First-principles data

zircon-type ZrSiO<sub>4</sub>, Fe<sub>i</sub> diffusion, triply positive, unpaired electrons: 5
functional: RPA+ on HSE06's orbitals
remark: this method missed its lab check
migration barrier along [0 0 1]: 0.42 eV

MnCo<sub>3</sub>Al<sub>4</sub> intermetallic (P4/mmm)
functional: PBEsol
D(E) averaged from about 0.4 eV below to about 0.4 eV above E<sub>F</sub>: 0.529 states/eV per atom
spin polarisation of the electronic states near the Fermi level: -15.98 %
maximum local spin moment: 1.942 Bohr magnetons
magnetocrystalline anisotropy per atom (positive favours an easy axis over an easy plane): 0.046 meV per atom
MCA energy density (+ easy axis, − easy plane): 0.639 MJ/m³
local orbital moment on the most magnetic species: 0.034 Bohr magnetons